Computed values

Nb<sub>2</sub>CrB<sub>6</sub> (#191) by PBEsol+DMFT => Sommerfeld coefficient γ 24.552 mJ/(mol K²)
LaRh<sub>2</sub>Li<sub>4</sub> (#139) by PBEsol+DMFT => Sommerfeld coefficient γ 14.896 mJ/(mol K²)
Ti<sub>2</sub>Co<sub>3</sub>Al<sub>2</sub> (#160) by PBEsol+DMFT => Sommerfeld coefficient γ 40.957 mJ/(mol K²)
Ni<sub>2</sub>AuPb (#225) by PBEsol+DMFT => Sommerfeld coefficient γ 7.980 mJ/(mol K²)
SrCaCo<sub>4</sub>N<sub>4</sub> (#97) by PBEsol+DMFT => Sommerfeld coefficient γ 5.55 mJ/(mol K²)
Ni<sub>2</sub>P (dinickel phosphide) (#140) by PBEsol+DMFT => Sommerfeld coefficient γ 4.941 mJ/(mol K²)
Co<sub>3</sub>Si (#221), +0.75% biaxial strain in the (111) plane by PBEsol+DMFT => Sommerfeld coefficient γ 33.440 mJ/(mol K²)
Sc<sub>2</sub>ZrPd (#123) by PBEsol+DMFT => Sommerfeld coefficient γ 12.416 mJ/(mol K²)
Mo<sub>2</sub>As<sub>3</sub> (#12), -2% uniaxial strain along [001] by PBEsol+DMFT => Sommerfeld coefficient γ 6.015 mJ/(mol K²)
VPd5Au2 (I4/mmm) by PBEsol+DMFT => Sommerfeld coefficient γ 28.400 mJ/(mol K²)
CoGe (cobalt monogermanide) (#194) by PBEsol+DMFT => Sommerfeld coefficient γ 3.448 mJ/(mol K²)
HfFeBC (#129), +4.5% biaxial strain in the (001) plane by PBEsol+DMFT (remark: not the ground state) => Sommerfeld coefficient γ 15.604 mJ/(mol K²)
Co4CuAgAl2 (Cmmm), +3% biaxial strain in the (001) plane by PBEsol+DMFT => Sommerfeld coefficient γ 128.72 mJ/(mol K²)
RuCuZn<sub>2</sub> (#225) by PBEsol+DMFT => Sommerfeld coefficient γ 2.668 mJ/(mol K²)
Sc3Co2Pd (P4/mmm) by PBEsol+DMFT => Sommerfeld coefficient γ 17.772 mJ/(mol K²)
TiSnPtSe<sub>6</sub> (#149), at 6 GPa by PBEsol+DMFT => Sommerfeld coefficient γ 3.690 mJ/(mol K²)
ε-dititanium nitride (Ti2N) (#136) by PBEsol+DMFT => Sommerfeld coefficient γ 4.389 mJ/(mol K²)
VTe<sub>2</sub> (vanadium ditelluride) (#164), +1.2% shear strain between [1-100] and [0001] by PBEsol+DMFT => Sommerfeld coefficient γ 21.126 mJ/(mol K²)
Ir<sub>2</sub>Co<sub>3</sub>Ag (#156) by PBEsol+DMFT => Sommerfeld coefficient γ 59.142 mJ/(mol K²)
Ir<sub>6</sub>NiGa<sub>5</sub>, film with its surfaces parallel to the (001) planes, about 13 Å thick ({110} on the underlying cubic axes), with Cd for the outermost Ga by PBEsol+DMFT => Sommerfeld coefficient γ 31.01 mJ/(mol K²)
Pd<sub>2</sub>SeS<sub>3</sub> (#164) by PBEsol+DMFT => Sommerfeld coefficient γ 5.478 mJ/(mol K²)
MnB4 (Pnnm), +2% biaxial strain in the (100) plane by PBEsol+DMFT => Sommerfeld coefficient γ 11.680 mJ/(mol K²)
RhNiP(10-10) slab (#189), 5.1 Å film by PBEsol+DMFT => Sommerfeld coefficient γ 4.839 mJ/(mol K²)
HfTaNi<sub>6</sub> (#187) by PBEsol+DMFT => Sommerfeld coefficient γ 8.512 mJ/(mol K²)
MgNi<sub>3</sub>Ag<sub>2</sub> (#164), on the lattice of MgPd3Ag2 by PBEsol+DMFT => Sommerfeld coefficient γ 18.006 mJ/(mol K²)
VS (Pnma) by PBEsol+DMFT => Sommerfeld coefficient γ 7.314 mJ/(mol K²)
TiPt<sub>2</sub>Al<sub>4</sub> (#166), -0.75% biaxial strain in the (11-20) plane by PBEsol+DMFT => Sommerfeld coefficient γ 21.084 mJ/(mol K²)
NbCo<sub>5</sub> (#65) by PBEsol+DMFT => Sommerfeld coefficient γ 58.644 mJ/(mol K²)
Hf<sub>2</sub>CrRh (#123) by PBEsol+DMFT => Sommerfeld coefficient γ 11.816 mJ/(mol K²)
Co2Se3 (P21/m), +0.5% uniaxial strain along [001] by PBEsol+DMFT => Sommerfeld coefficient γ 8.530 mJ/(mol K²)
WFe<sub>3</sub>Si<sub>2</sub> (#123) by PBEsol+DMFT => Sommerfeld coefficient γ 8.490 mJ/(mol K²)
CoAu<sub>4</sub>Mg<sub>3</sub> (#139) by PBEsol+DMFT => Sommerfeld coefficient γ 41.536 mJ/(mol K²)